Simulation summary

With r2SCAN+rVV10, we obtain for K3Ce2PrS6 [C2/m] a formation enthalpy of -2.14 eV atom⁻¹.

With r²SCAN, we obtain for SrRh2Cu4 [I4/mmm] a L* value of 79, a CIE 1976 a* coordinate of 1, a CIE 1976 b* coordinate of 2 and a CIELAB chroma of 2.

With PBE0, we obtain for rhombohedral thallium bismuth telluride (TlBiTe2) [R-3m, rhombohedral] a calculated minimum direct energy gap of 1.32 eV.

Calculations on tetragonal Bi2LaSb [P4/mmm, tetragonal] with r2SCAN+rVV10 yield a reflectivity at 450 nm of 63 %, a reflectivity at 550 nm of 68 %, a reflectivity at 633 nm of 70 % and a reflectivity at 650 nm of 70 %.

With r²SCAN, we obtain for a neutral missing N atom in cubic Co2V4N [Fd-3m, cubic] (N-rich conditions) an E_f of 3.95 eV.

With r²SCAN, we obtain for La4Al2O9 [P21/c] (at 300 K) an a-axis phonon thermal conductivity κ_ph of 2.4 W/m-K, a lattice thermal conductivity κ_l in the b direction of 2.0 W/m-K and a phonon thermal conductivity parallel to c of 2.0 W/m-K.

With r²SCAN, we obtain for tetragonal GaCo4Fe7 [P4/mmm, tetragonal] a maximum atomic magnetic moment μ_max of 2.99 Bohr magnetons, a magnetization of 2.14 T, a modulus of the electron spin polarization P(E_F) of 19 % and an energy change from FM to the most stable non-FM ordering of 147 meV per magnetic atom.

Calculations on the Y self-interstitial in tetragonal AgYTe2 [P-42_1m, tetragonal] with r2SCAN+rVV10 with HSE06 band edges (remark: further charges may be stable) yield a no. of unpaired electrons for defect charge +3 of 0.00 and a no. of unpaired electrons for defect charge +2 of 1.

With PET-MAD-S 1.6 (machine-learned potential), we obtain for monoclinic SnAu2SrBa [Cm, monoclinic] a formation enthalpy of -0.80 eV atom⁻¹.

With r²SCAN, we obtain for tetragonal Ni2RuSi3 [P4/mmm, tetragonal] (in the unit cell of RuNi2Ga3) a density of states within about 0.2 eV of the Fermi energy of 0.291 states/eV per atom.

Calculations on monoclinic Sc2Ba2O5 [C2/m, monoclinic] with MACE-MPA-0 (machine-learned potential) yield a lowest optical phonon frequency at Γ (imaginary shown as negative) of 78.61 1/cm.

With r2SCAN+rVV10, we obtain for triclinic ordered Tl2Te0.5Se2.5 [P-1, triclinic] a calculated density of 7.49 g/cm³, a decomposition energy (negative if stable) of 55 meV atom⁻¹ and a cohesive energy of 2.78 eV atom⁻¹.

With r2SCAN+rVV10, we obtain for C20H14N2O8 [P-1] an electric field gradient (EFG) V_zz at nitrogen nuclei of 2.09 ×10²¹ V/m², a N-site field-gradient asymmetry parameter of 0.89, an absolute value of the nuclear quadrupole coupling constant of nitrogen of 1.03 MHz and a highest zero-field quadrupole resonance frequency of the N nuclei of 1.01 MHz.

Calculations on SrGeN2 [I-42d] with r2SCAN + SOC yield a valence-band spin-splitting energy of 0.00 meV and a conduction-band spin splitting of 0.00 meV.

With HSE06, we obtain for substitutional La on the Hf site complexed with substitutional Ta on the Hf site in ordered Hf0.5Zr0.5O2 [Pc, monoclinic] (ordered alloy structure) (remark: some electrons of La_Hf–Ta_Hf(-4) may be the host's own; some electrons of Ta_Hf(-3) may be the host's own) an association energy (La_Hf^- + Ta_Hf^3- -> (La_Hf-Ta_Hf)^4-, energy released on pairing) of -0.17 eV.

Calculations on tetragonal VFeAsO6 [P4_2nm, tetragonal] with r2SCAN+U yield a shear modulus of 126 GPa, a modulus of elasticity of 322 GPa, a Poisson's ratio of 0.28, a calculated density of 5.26 g/cm³, a bulk modulus (K) of 237 GPa and an elastic anisotropy (universal index) of 0.91.

With r²SCAN, we obtain for tetragonal ZnRu4Ti3 [P4/mmm, tetragonal] a Ti 3d projected DOS at the Fermi level (states/eV per Ti atom) of 0.37, a Ru 4d projected DOS at the Fermi level (states/eV per Ru atom) of 0.42 and a Zn 3d projected DOS at the Fermi level (states/eV per Zn atom) of 0.034.

With r2SCAN+rVV10, we obtain for NdMg2 (100) on a TiIr3 (100) substrate a separation work of 3.95 J m⁻², a shortest nearest-neighbor distance across the interface of 2.63 Å and a work function difference (NdMg2 minus TiIr3) of -2.02 eV.

Calculations on RhCuZnIn [F-43m] with r²SCAN yield a shear modulus of 24.0 GPa, a modulus of elasticity of 68.2 GPa, a Poisson's ratio of 0.42, a calculated density of 9.74 g/cm³, a bulk modulus (K) of 148 GPa and an elastic anisotropy (universal index) of 19.

With r²SCAN, we obtain for orthorhombic FePS [Pmn2_1, orthorhombic] (remark: metallic, and in good metals electrons carry most of the heat) a bulk/shear modulus ratio of 1.15, a v_l of 8.14 km s⁻¹, a shear-wave speed c_s of 5.17 km s⁻¹, a Debye-averaged speed of sound of 5.68 km s⁻¹, a Debye temperature of 712 K and a minimum lattice thermal conductivity of 1.8 W/m-K.

Calculations on electrons in the conduction band of orthorhombic Ga2SrB2O7 [Cmcm, orthorhombic] with r2SCAN + SOC yield an absolute Seebeck coefficient S(T = 900 K) at doping level N = 1e+18 cm⁻³ of -529 μV/K, an absolute Seebeck coefficient S(T = 900 K) at doping level N = 1e+19 cm⁻³ of -333 μV/K and an absolute Seebeck coefficient S(T = 900 K) at doping level N = 1e+20 cm⁻³ of -152 μV/K.

Calculations on orthorhombic CuNiLa [Pmma, orthorhombic] with r²SCAN (remark: metallic, and in good metals electrons carry most of the heat) yield a bulk/shear modulus ratio of 4.95, a v_l of 3.73 km s⁻¹, a shear-wave speed c_s of 1.49 km s⁻¹, a Debye-averaged speed of sound of 1.69 km s⁻¹, a Debye temperature of 185 K and a minimum lattice thermal conductivity of 0.51 W/m-K.

Calculations on monoclinic Ga3Mo [C2/m, monoclinic] with r²SCAN yield a small-sphere absorption in water over the 400–700 nm range of 5.6 μm²/μm³ and a small-sphere absorption in water over the 700–1350 nm range of 1.8 μm²/μm³.

With r²SCAN, we obtain for rhombohedral MnVZr2 [R-3m, rhombohedral] (in the unit cell of Zr2VW) (remark: doubtful) a maximum phonon frequency at Γ (simulation cell) of 201.7 1/cm.